Calculated properties

r²SCAN predicts that Ni3I2O12 in No. 3 has a unit cell volume of 188.4 Å³ and a number of formula units Z of 1.

rev-vdW-DF2 predicts that SnZrReSe6 in No. 156 has a unit cell volume (Z = 1) of 214.1 Å³.

r²SCAN predicts that SmPu2O6 in No. 164 has a conventional cell volume of 117.7 Å³ and a number of atoms in the cell of 9.

r2SCAN+rVV10 predicts that Cs2AgTcCl6 in Fm-3m has a unit cell volume of 1064 Å³ and a number of atoms in the cell of 40.

PET-MAD-S 1.6 (machine-learned potential) predicts that ZrCd3 in No. 221 has a volume of the unit cell (Z = 1) of 84.22 Å³ and a volume per atom of 21.06 Å³.

r²SCAN predicts that RuSi2 in P4/mmm has a volume of the unit cell of 42.78 Å³, a number of formula units Z of 1 and a volume per atom of 14.26 Å³.

GGA-PBEsol predicts that Cu2GaFeS4 in No. 5 (remark: doubtful: it relaxed to a cell whose proportions differ from the given one's by over 8%) has a unit cell volume of 289.3 Å³ and a number of formula units Z of 2.

r²SCAN predicts that Rh3Ir2Pt3 in Immm has a unit-cell volume of 230.7 Å³ and a number of formula units Z of 2.

MACE-MPA-0 (machine-learned potential) gives WTi2TaC4 in No. 160 a conventional cell volume (hexagonal axes, Z = 3) of 251.4 Å³ and a volume per atom of 10.48 Å³.

optB88-vdW predicts that KLuO2 in R-3m has a unit cell volume (hexagonal axes, Z = 3) of 183.0 Å³ and a volume per atom of 15.25 Å³.

GGA-PBEsol predicts that ZnGeN2 in No. 156 has a cell volume V (Z = 1) of 46.09 Å³ and a volume per atom of 11.52 Å³.

GGA-PBE gives AgSnSe2 in No. 166 a cell volume V (hexagonal axes, Z = 3) of 283.0 Å³.

r²SCAN predicts that Na2PdPtCuAg in No. 8 has a cell volume V of 423.6 Å³ and a number of atoms in the cell of 24.

GGA-PBEsol predicts that AlCu in P4/mmm has a unit cell volume of 25.95 Å³, a number of formula units Z of 1 and a volume per atom of 12.97 Å³.

r2SCAN+rVV10 predicts that Ti3Ru3SiP2 in No. 189 has a unit cell volume of 123.8 Å³ and a number of formula units Z of 1.

r2SCAN0 gives NiTa2O6 in No. 136 a unit cell volume (18 atoms) of 200.9 Å³.

r2SCAN+D3(BJ)-ATM predicts that V2TaC2 in No. 15 has a unit cell volume (20 atoms) of 220.7 Å³.

r²SCAN gives Hf3InP in Cmcm a volume of the conventional unit cell of 414.2 Å³ and a number of atoms in the cell of 20.

r2SCAN+rVV10 predicts that Ag2WS4 in I-42m has a unit cell volume (Z = 2) of 335.3 Å³.

AM05 predicts that V2Al in I4/mmm has a unit cell volume (Z = 2) of 82.86 Å³ and a volume per atom of 13.81 Å³.

r²SCAN gives Mg3Hg3Se5Te in No. 12 a volume of the unit cell (Z = 2) of 559.3 Å³.

r2SCAN+rVV10 predicts that Cu2PdBr4 in No. 12 has a conventional cell volume of 333.8 Å³ and a number of atoms in the cell of 14.

r2SCAN+D3 predicts that cyanospinel K2Zn(CN)4 has a volume of the conventional unit cell of 1922 Å³ and a number of formula units Z of 8.

MACE-MPA-0 (machine-learned potential) predicts that GaAlAsBi in No. 24 has a cell volume V of 448.9 Å³ and a number of atoms in the cell of 16.